First-principles data

Al8AsN7 (#42) was studied in PBEsol (remark: doubtful), where its static εr equals 10.2.